Calculated properties

compound	space group	method	DOS(EF) [per eV per atom]
PtSc4Se2S	P2/m	DFT-r2SCAN	0.56
Nb1 Te3 Zr1	C2/m	r2SCAN+rVV10	0.28
Al1 Hf6 Sn2	P-62m	DFT-r2SCAN	0.49
Bi2 Hg1 Sn2	C2/m	r2SCAN+rVV10	0.48